ScZrPt6 [P63/mmc, no. 194] was studied in r²SCAN, from the Fermi surface, where its average plasma frequency ωp equals 3.60 eV.

Within r²SCAN, from the Fermi surface, ZrTa2N [P4/nmm, no. 129] is found to have an average plasma frequency ωp of 4.53 eV.